Simulation summary

Calculations on SnCdNi6N2 in Fm-3m with DFT (r2SCAN) yield a unit cell volume of 450.8 Å³ and a number of atoms in the cell of 40.
With DFT (PBEsol), we obtain for ordered Mg0.2Hg0.8S in R3m a unit cell volume (hexagonal axes, 30 atoms) of 743.3 Å³.
With hybrid DFT (HSE06), we obtain for Pb2AcKSe4 in I4/mmm a unit cell volume of 498.3 Å³ and a number of atoms in the cell of 16.
Calculations on Sn4MnSe5 in I4 with DFT (r2SCAN) yield a unit cell volume (Z = 2) of 530.1 Å³.
With DFT (r2SCAN), we obtain for InSn4 in Immm a unit cell volume of 272.7 Å³ and a number of atoms in the cell of 10.
With r2SCAN+rVV10, we obtain for AuGaTe2 in P1 a unit cell volume (4 atoms) of 120.9 Å³ and a volume per atom of 30.22 Å³.
Calculations on Cs6TeBr4 in Cmcm with r2SCAN+rVV10 yield a unit cell volume (Z = 4) of 2188 Å³ and a volume per atom of 49.72 Å³.
With WC, we obtain for paraelectric NbLiO3 in R-3c a unit cell volume (hexagonal axes, Z = 6) of 321.1 Å³.
Calculations on BiYO3 in P3m1 with SevenNet-0 (machine-learned potential) yield a unit cell volume of 74.30 Å³ and a number of atoms in the cell of 5.
Calculations on AlMg3 in I4/mmm with EAM (force field) yield a unit cell volume (Z = 2) of 168.2 Å³ and a volume per atom of 21.02 Å³.
Calculations on SrMg2P2 in P-3m1 with hybrid DFT (HSE06) yield a unit cell volume of 115.7 Å³ and a number of atoms in the cell of 5.
With WC, we obtain for Sn2Cd2PAs3 in C2 a unit cell volume of 442.5 Å³ and a number of formula units Z of 2.
With BEEF-vdW, we obtain for CuRu2NbTa2 in P4mm a unit cell volume of 95.70 Å³ and a number of atoms in the cell of 6.
With optB88-vdW, we obtain for SnCaS2 in P4/mmm a unit cell volume of 95.85 Å³, a number of atoms in the cell of 4 and a volume per atom of 23.96 Å³.
With DFT (r2SCAN), we obtain for Nb4GeC2Sb in P-6m2 a unit cell volume (8 atoms) of 121.2 Å³.
With DFT (PBEsol), we obtain for AlMnCrTi in F-43m a unit cell volume of 211.5 Å³, a number of atoms in the cell of 16 and a volume per atom of 13.22 Å³.
Calculations on TaNb2CN2 in P-6m2 with MACE-MPA-0 (machine-learned potential) yield a unit cell volume of 66.49 Å³ and a number of formula units Z of 1.
With DFT (r2SCAN), we obtain for CuBa2Si in R3m a unit cell volume (hexagonal axes, Z = 3) of 447.7 Å³.
Calculations on AgIrMg4Ge2 in P-6m2 with DFT-LDA yield a unit cell volume (8 atoms) of 141.6 Å³.
Calculations on AlCuC2O6 in R-3 with DFT (PBE) yield a unit cell volume (hexagonal axes) of 284.8 Å³ and a number of atoms in the cell of 30.
With hybrid DFT (HSE06), we obtain for Pt5LaP in P4/mmm a unit cell volume of 119.6 Å³ and a number of atoms in the cell of 7.
With PET-OMat-S (machine-learned potential), we obtain for ScLiSe2 in P3m1 a unit cell volume (Z = 1) of 91.11 Å³ and a volume per atom of 22.78 Å³.
Calculations on LiNb5O8 in P21/c with DFT (r2SCAN) yield a unit cell volume (Z = 4) of 749.8 Å³.
Calculations on Sn2Ge2SeTe3 in Cmmm with DFT (r2SCAN) yield a unit cell volume of 452.3 Å³, a number of formula units Z of 2 and a volume per atom of 28.27 Å³.